DFT results

DFT (r2SCAN) predicts that SnBe2GeP4 (#82) has a mean Be Bader volume of 2.3 Å³, a mean Sn Bader volume of 20.7 Å³, a mean Ge Bader volume of 16.4 Å³ and a mean P Bader volume of 26.9 Å³.
DFT (r2SCAN) gives BaPdP2O8 (#12) (for T = 300 K) a v_median of heat carriers along the axis of smallest κ of 1.8 km/s.
DFT (r2SCAN) gives the tantalum iron silicide Ta2Fe3Si (#194) a reflectance trough wavelength of 550 nm and a R_min at the reflectivity dip of 53 %.
DFT (r2SCAN) predicts that FeYBC (#129) has a bulk resistivity times mean free path along the axis where the product is largest of 21.5 ×10⁻¹⁶ Ω m² and a current spin polarisation P of 18 %.
DFT (r2SCAN) predicts that the yttrium scandium vanadium oxide Y8Sc23VO48 (#3) (remark: the magnetic order is undecided) has a highest magnetic moment on any atom of 1.53 Bohr magnetons, a J_s of 0.02 T and an energy by which FM order is favored over the best competing order of 0.0 meV per magnetic atom.
DFT (r2SCAN) predicts that the cesium magnesium lead sulfide Cs2MgPbS4 (#121) has a lowest optical phonon frequency at Γ (imaginary shown as negative) of 44.17 cm^-1.
DFT (r2SCAN) predicts that the calcium rhodium phosphide CaRh2P2 (#164) has an average Bader charge of Ca of 1.40 e, an average Bader charge of Rh of -0.23 e and an average Bader charge of P of -0.47 e.
rev-vdW-DF2 predicts that the titanium rhenium sulfide TiReS4 (#164) (at 1 gigapascals) has a net magnetic moment μ of 0.0 μ_B/atom.
r²SCAN+rVV10 with HSE06 band edges predicts that the P self-interstitial (P_i) in indium aluminum phosphide In7AlP8 (#216) has a (+3/+2) thermodynamic transition level above the valence band edge of 0.12 eV, a (+3/+2) thermodynamic transition level below the conduction band edge of 1.57 eV, a (+2/+1) thermodynamic transition level above the valence band edge of 0.24 eV, a (+2/+1) thermodynamic transition level below the conduction band edge of 1.46 eV, a (+1/0) thermodynamic transition level above the valence band edge of 0.34 eV and a (+1/0) thermodynamic transition level below the conduction band edge of 1.36 eV.
r²SCAN + spin-orbit coupling predicts that MgRh2SnO6 (R3) has a hole-band spin splitting of 75 meV, a CB spin splitting of 5 meV and a k-linear conduction-band spin-splitting coefficient of 0.13 eV Å.
DFT (r2SCAN) gives Ag2SeO4 (#70) a silver electric field gradient (V_zz) of -7.05 ×10²¹ V/m², an Ag quadrupolar asymmetry parameter η_Q of 0.21, a selenium electric field gradient (V_zz) of -0.198 ×10²¹ V/m², a Se quadrupolar asymmetry parameter η_Q of 0.55, an oxygen electric field gradient (V_zz) of 17.0 ×10²¹ V/m² and an O quadrupolar asymmetry parameter η_Q of 0.20.
TPSS predicts that BaPdAuGa (R3m) (on the lattice of BaPdCuGa) has a DOS near E_F (about ±0.2 eV) of 0.546 states/eV per atom and a ⟨v_F⟩ of 5.713 10⁵ m/s.
DFT (r2SCAN) gives BaCa2P2O8 (#148) a second-order elastic constant C11 of 143 GPa, a second-order elastic constant C12 of 68.5 GPa, a second-order elastic constant C13 of 58.1 GPa, a second-order elastic constant C33 of 140 GPa, a second-order elastic constant C44 of 44.7 GPa and a second-order elastic constant C14 of -25.9 GPa.
r²SCAN+rVV10 with HSE06 band edges predicts that Pm-3m TaIr3(100) on F-43m ZnTe(100) (remark: this method failed a lab check: a barrier's change between two metals on one substrate) has a Φ_Bn of 1.71 eV and a Φ_Bp of 0.328 eV.
r²SCAN+D4 predicts that γ-InSe (R3m) has a volume per atom of 30 Å^3/atom.
DFT (r2SCAN) gives the yttrium rhodium zinc germanide Y2Rh5ZnGe2 (#127) an imaginary part of the interband dielectric function at 3 eV of 11 and an imaginary part of the interband dielectric function at 5 eV of 8.8.